ThURh6 in Fm-3m, no. 225 / PBE / cell volume per atom: 16.8 Å^3/atom